## IrAsTe (P2$_1$3)
r2SCAN+rVV10 results
total spin moment: 0.00 μB/formula unit

## Ti2O3 (Pbcn)
r2SCAN+U results
total spin moment: 0.00 μB/formula unit

## KMgNdHg (F-43m)
GGA-PBEsol results
remark: another spin order may be lower
total spin moment: 4.13 μB/formula unit

## Y2Ac3Al3O12 (Ia-3d)
r²SCAN results
total spin moment: 0.00 μB/formula unit

## SrSn$_3$ (P4mm)
r²SCAN results
total spin moment: 0.00 μB/formula unit

## Ac$_4$Ir$_2$I (R$\bar{3}$m)
r2SCAN+D4 results
total spin moment: 0.00 μB/formula unit

## KAsO$_3$ (P2$_1$2$_1$2$_1$)
r²SCAN results
total spin moment: 0.00 μB/formula unit

## Pd7Al12 (Cm)
r²SCAN results
total spin moment: 0.00 μB/formula unit

## Cu8Ti15SnO40 (P1)
HSE06 results
remark: the magnetic order is undecided
total spin moment: 0.00 μB/formula unit

## LiH2PO4·H2O (P1)
r2SCAN+rVV10 results
total spin moment: 0.00 μB/formula unit

## NiS$_3$O$_9$ (Cc)
r2SCAN+U results
total spin moment: 0.00 μB/formula unit

## BaTh3Cu2Ge4 (R-3m)
r²SCAN results
total spin moment: 0.00 μB/formula unit

## cubic perovskite SrFeO3 (Pm-3m)
r²SCAN results
total spin moment: 3.89 μB/formula unit

## NaFeO6Br (P312)
HSE06 results
remark: another spin order may be lower
total spin moment: 2.00 μB/formula unit

## zinc-blende PbTe (F$\bar{4}$3m)
r2SCAN+rVV10 results
total spin moment: 0.00 μB/formula unit

## Fe$_2$Ga (Pnma)
r²SCAN results
total spin moment: 5.0 μB/formula unit

## Ni6GeP2 (P-62m)
r²SCAN results
total spin moment: 0.00 μB/formula unit

## luzonite-type InGa3P4 (P-43m)
HSE06 results
total spin moment: 0.00 μB/formula unit

## Pt$_2$HfAl (P6$_3$/mmc)
r²SCAN results
total spin moment: 0.00 μB/formula unit

## AlN (P6$_1$22)
r²SCAN results
total spin moment: 0.00 μB/formula unit

## KYSiS$_4$ (P2$_1$)
r²SCAN results
total spin moment: 0.00 μB/formula unit

## MnSeTe (P3m1)
rVV10 results
total spin moment: 3.03 μB/formula unit

## IrPS (Pca2$_1$)
r²SCAN results
total spin moment: 0.00 μB/formula unit

## Na$_2$S$_3$ (Cmc2$_1$)
r2SCAN+rVV10 results
total spin moment: 0.00 μB/formula unit